Computed values

* ZnCu₃Mg₂ (P6₃/mmc, #194): r²SCAN average Bader volume of Mg 6.2 Å³, average Bader volume of Cu 18.7 Å³, average Bader volume of Zn 17.7 Å³